First-principles data

r2SCAN+rVV10 with HSE06 band edges gives a germanium dioxide (110) (P4₂/mnm)/copper gallium diselenide (101) (I-42d) junction a valence offset (film less substrate) of -3.27 eV and a conduction offset (film less substrate) of -0.887 eV.
r2SCAN+U gives trigonal Ni1 O8 Pd1 V2 (P-3m1, trigonal) a Curie Weiss temperature of 0.40 K.
DFT (r2SCAN) predicts that hexagonal Al9 Ba1 Ir1 (P6₃/mmc, hexagonal) has a colour CIELAB (L*) of 83, a colour CIELAB (a*) of 0.00, a colour CIELAB (b*) of 0.00 and a colour CIELAB (C*) of 1.
DFT (r2SCAN) predicts that tetragonal Pd1 Pt3 (I4/mmm, tetragonal) has a largest atomic moment of 0.47 μB, a magnetisation of 0.28 T, a size of the spin polarisation at Fermi level of 26 % and a lead of parallel spins over the best other order of 5 meV per magnetic atom.
DFT (r2SCAN) predicts that hexagonal As4 Ru6 Sc1 (P-6m2, hexagonal) has a nearest neighbours (Ru–As) of 2.38 Å and a nearest neighbours (Sc–As) of 2.97 Å.
hybrid DFT (HSE06) predicts that rhombohedral Au1 P1 Sr2 (R3m, rhombohedral) has a theoretical band gap of 1.1 eV.
r2SCAN+rVV10 and r2SCAN gives orthorhombic Ba2 In1 Lu1 Se5 (Cmc2₁, orthorhombic) a mean longitudinal polar phonon of 21 meV.
TASK gives rhombohedral Ca1 Cl1 Li1 Se1 (R3m, rhombohedral) a theoretical band gap of 5.7 eV.
Boltzmann equation in PET-OMat, on a structure that the potential relaxed and DFT didn't gives tetragonal Ag1 Mn3 Rb1 Te4 (I4₁/a, tetragonal) (temperature: 300) a mean width of the phonons, as a share of their frequency, at 300 K by the Boltzmann equation in a learned potential of 10.20 %.
DFT (r2SCAN) predicts that cubic Al3 Cr2 O12 Y3 (Ia-3d, cubic) has a theoretical band gap of 3.1 eV.
r2SCAN shifted to the HSE06 gap predicts that CuCoGeS4 (Imma) has a refractive index at 589 nm (along a) of 4.24, a refractive index at 589 nm (along b) of 4.15 and a refractive index at 589 nm (along c) of 4.12.
r2SCAN+rVV10 predicts that amorphous SiO₂-MgO-Al₂O₃ (39.2 mol% MgO and 3.1 mol% Al₂O₃, balance SiO₂) (remark: a learned potential made the glass) has a harmonic heat capacity (500 K) of 1.01 J/(g K) and a harmonic heat capacity (600 K) of 1.07 J/(g K).
DFT (r2SCAN) predicts that a neutral vacant silver site (14-fold site) in rhombohedral Ag4 Al1 Mg3 (R-3m, rhombohedral) (32-atom cell) has a density of states within about 0.4 eV of the Fermi level of 0.272 states/eV per atom.
hybrid DFT (HSE06) predicts that a lithium substitutional on zirconium in amorphous Zr₀.₃₃₃₃O₀.₆₆₆₇ (mean over sites) (remark: this method failed its lab check; a learned potential made the glass) has a transition level above valence band (-1/-2) of 2.19 eV, a transition level below conduction band (-1/-2) of 3.02 eV, a transition level above valence band (-2/-3) of 1.20 eV, a transition level below conduction band (-2/-3) of 4.01 eV, a transition level above valence band (-1/-3) of 1.69 eV and a transition level below conduction band (-1/-3) of 3.52 eV.
PBEsol + SOC predicts that tetragonal Bi1 In1 (P4/nmm, tetragonal) has a resistivity rise at 300 K of 0.34 % per K, a resistivity at 77 K of 18 μΩ cm, a resistivity of 8nm wire along best of three axes at 300 K of 120 μΩ cm, a current weighted mean free path at 300 K of 13 nm, a Drude lifetime at 300 K of 19 fs and an electronic thermal conductivity by Wiedemann Franz at 300 K of 9.4 W/(m K).
DFT (r2SCAN) predicts that orthorhombic O7 Ru1 Sm3 (Amm2, orthorhombic) has a rms displacement along one axis at 298 K (Sm) of 0.079 Å, a rms displacement along one axis at 298 K (Ru) of 0.063 Å and a rms displacement along one axis at 298 K (O) of 0.096 Å.
DFT (r2SCAN) gives orthorhombic Co2 Pt6 V1 (Fmmm, orthorhombic) a resistivity times mean free path along worst axis of 18.7 ×10⁻¹⁶ Ω m² and a spin polarisation of current of 33 %.
DFT-PBEsol predicts that a (11-20)-oriented surface of trigonal Au2 Mg1 Y1 Zn2 (P-3m1, trigonal) (4.4 Å film) has a work function of 4.2 eV.
RPBE predicts that a (100)-oriented surface of cubic Ti₂C has an adsorption energy of whole N2 in RPBE of -2.72 eV.
r2SCAN+rVV10 gives orthorhombic Cu2 O4 S1 (Fddd, orthorhombic) an electron mass (along b) of 0.52 m_e, an electron mass (along a) of 1.3 m_e and an electron mass (along c) of 1.3 m_e.
DFT (r2SCAN) predicts that a (113)-oriented surface of orthorhombic B7 Cr1 Nb3 (Cmcm, orthorhombic) (terminated by B over NbCrB₄) has a moment within spheres of topmost atoms (Cr) of 1.78 μB.
HSEsol gives a thin (10-10)-oriented layer of C1 O2 Zr6 (about 15 Å thick (on the ordered crystal's own axes), with S for the outermost O) a work function of 3.4 eV.
r2SCAN + SOC predicts that electron transport in monoclinic Ge1 O5 Pb3 (P2₁, monoclinic) has a Seebeck coefficient at 300 K (doping 1e+18 per cm³) of -492 μV/K, a Seebeck coefficient at 300 K (doping 1e+19 per cm³) of -295 μV/K, a Seebeck coefficient at 300 K (doping 1e+20 per cm³) of -117 μV/K and a Seebeck coefficient at 300 K (doping 1e+21 per cm³) of -38 μV/K.
r2SCAN shifted to the HSE06 gap + SOC predicts that 12R-PbI₂ has a theoretical onset above band gap of 0.05 eV, an onset of direct absorption at 10 per μm of 2.69 eV, a direct absorption at 589 nm of 0.92 per μm and an efficiency of an ideal solar cell 0.5 μm thick by direct absorption of 19.6 %.